Calculated properties

compound & space group & method & result \\
\hline
BaSb3 & No. 14 & PET-MAD-S 1.6 (machine-learned potential) & cell volume (Z = 4) 590.5 Å³ \\
Cs6OBr4 & No. 167 & MACE-MPA-0 (machine-learned potential) & unit cell volume (hexagonal axes, Z = 6) 2994 Å³ \\
Pt3Si2 & No. 167 & r²SCAN & volume of the unit cell (hexagonal axes, 30 atoms) 463.8 Å³ \\
BeSrCaFeO6 & No. 216 & r²SCAN & volume of the unit cell (40 atoms) 496.1 Å³ \\
BaAuSn & No. 62 & r²SCAN & cell volume V (Z = 4) 346.2 Å³ \\
CuInTe2 (copper indium telluride) & No. 122 & PET-OMAD-S (machine-learned potential) & volume of the conventional unit cell (16 atoms) 475.9 Å³; volume per atom 29.75 Å³ \\
Ga2AlSb3 & No. 156 & GGA-PBEsol & volume of the unit cell 344.7 Å³; number of atoms in the cell 12 \\
Pb2LuOsO6 & No. 14 & r²SCAN & unit cell volume (20 atoms) 273.8 Å³ \\
La4Bi3N2 & No. 12 & r2SCAN+rVV10 & unit cell volume (Z = 2) 545.8 Å³ \\
Lu2Sc6N7 & Fm-3m & r²SCAN & unit cell volume 766.8 Å³; number of formula units Z 4 \\
Ti3VGa2 & No. 65 & r²SCAN & unit-cell volume 187.3 Å³; number of atoms in the cell 12 \\
Cr5Ge3 & No. 140 & BLYP & unit-cell volume 443.2 Å³; number of atoms in the cell 32 \\
LiTaOsSn & F-43m & r²SCAN & conventional cell volume 252.5 Å³; number of formula units Z 4 \\
KHg(CN)3 & No. 4 & r2SCAN+rVV10 & volume of the conventional unit cell 301.1 Å³; number of atoms in the cell 16; volume per atom 18.82 Å³ \\
ordered CdS0.875Se0.125 & No. 156 & GGA-PBEsol & unit cell volume 403.5 Å³; number of atoms in the cell 16 \\
BaAu2GaGe & No. 119 & SevenNet-0 (machine-learned potential) & unit cell volume (Z = 2) 240.5 Å³; volume per atom 24.05 Å³ \\